| crystal | symmetry | method | result |
|---|---|---|---|
| monoclinic Rb₂PaCl₄F₂ | C2/m | r2SCAN+rVV10 | unit-cell volume 479.0 Å³; number of atoms in the cell 18 |
| rhombohedral CsScSe₂ | R3̄m | SevenNet-l3i5 (machine-learned potential) | unit-cell volume (hexagonal axes, Z = 3) 357.1 Å³ |
| trigonal YFeI | P3̄m1 | r2SCAN+rVV10 | unit-cell volume 157.9 Å³; number of atoms in the cell 6; volume per atom 26.32 Å³ |
| monoclinic Fe₃Pd₈ | C2/m | r2SCAN | unit-cell volume 315.9 Å³; number of formula units Z 2; volume per atom 14.36 Å³ |
| monoclinic aluminum tantalate (AlTaO₄) | P2₁/c | r2SCAN | unit-cell volume (Z = 2) 124.2 Å³; volume per atom 10.35 Å³ |
| rhombohedral NaICl₂ | R3̄m | HSE06 | unit-cell volume (hexagonal axes) 384.9 Å³; number of formula units Z 3 |
| orthorhombic NbVNi₄ | Pmmn | PET-OMat-S (machine-learned potential) | unit-cell volume (12 atoms) 147.5 Å³ |
| orthorhombic La₁₁Au₄In₉ | Cmmm | r2SCAN | unit-cell volume 1387 Å³; number of atoms in the cell 48 |